First-principles data

C40 vanadium disilicide [P6422] by r2SCAN meta-GGA -> E_f -0.46 eV/atom; vs experimental value: formation enthalpy = -125.6 kJ/mol (hexagonal)
LiAc2IrO6 [R-3] by r2SCAN meta-GGA -> distance to the convex hull 0.0 meV per atom, atomization energy per atom 5.87 eV/atom, crystallographic density D_x 9.80 g/cc, spin-orbit-corrected formation energy per atom -2.591 eV/atom
monoclinic K1 La1 S4 Si1 [P21] by HSE06 hybrid DFT -> calculated band gap 3.62 eV
rhombohedral Pd3 Se2 Tl2 [R-3m] by r2SCAN meta-GGA -> unscreened Drude ħω_p 3.02 eV, lowest unscreened intraband plasma energy over electric-field directions 2.87 eV, solar absorptance at zero transmittance 51 %, visible light transmission (VLT) through a 10 nm film 42 %, average imaginary part of the interband relative permittivity (800–2500 nm) 24
cubic Fe4 Sc1 Zr1 [F-43m] by r2SCAN meta-GGA -> magnetization M 1.16 Bohr magnetons per atom
La4VOSe6 [P63mc] by r2SCAN meta-GGA -> ∂E_g/∂p -9.6 meV/GPa, calculated band gap volume deformation potential 0.68 eV, calculated direct band gap deformation potential ∂E_g,dir/∂ln V 0.68 eV, d ln M/d ln V 0.17, bulk modulus of elasticity 70.2 GPa
orthorhombic Ca2 In1 Pd2 [Cmmm] by r2SCAN meta-GGA -> CIE L* 80, CIELAB a* (+ red, − green) 0.00, b* coordinate in CIELAB colour space 6, chroma (C*_ab) 6
Sb11Se39Te50 glass by r²SCAN+rVV10 (remark: a learned potential made the glass; its conductivities tend to be high) -> Cahill-Pohl minimum thermal conductivity at 300 K 0.24 W/mK, high-temperature limit of the Cahill-Pohl minimum thermal conductivity 0.24 W/mK, longitudinal elastic wave speed 2.18 km/s, transverse sound velocity v_t 1.15 km/s